Q: What does r²SCAN+D4 give for PoS$_{2}$ [P$\bar{3}$m1]?
A: The total spin moment per formula unit is 0.00 μB.